DFT results

Task: estimate the r²SCAN result for orthorhombic Mg3La5 (space group Cmmm).
Answer: energy above hull 63 meV/atom, cohesive energy 3.14 eV/atom, states at Fermi level 1.24 per eV per atom, unenhanced Sommerfeld coefficient 23.44 mJ/(mol K²) and density 4.79 g/cm³

Task: estimate the r2SCAN+rVV10 result for orthorhombic YLa2Se4 (space group Cmcm).
Answer: energy above hull 108 meV/atom, cohesive energy 5.55 eV/atom, states at Fermi level 0.41 per eV per atom, unenhanced Sommerfeld coefficient 6.79 mJ/(mol K²) and density 5.59 g/cm³

Task: estimate the r²SCAN result for tetragonal GaAu9Ag2 (space group P4/mmm).
Answer: energy above hull 31 meV/atom, cohesive energy 3.33 eV/atom, states at Fermi level 0.28 per eV per atom, unenhanced Sommerfeld coefficient 7.9 mJ/(mol K²), density 16.44 g/cm³ and formation energy with spin-orbit coupling -0.049 eV/atom

Q: What does r²SCAN give for cubic perovskite barium germanate (BaGeO3)?
A: The energy above hull is 196 meV/atom, the cohesive energy is 5.19 eV/atom, the states at Fermi level is 0.007 per eV per atom, the unenhanced Sommerfeld coefficient is 0.085 mJ/(mol K²) and the density is 7.13 g/cm³.
Experimentally, BaGeO3 (hexagonal) has a density of 4.73 g/cm³.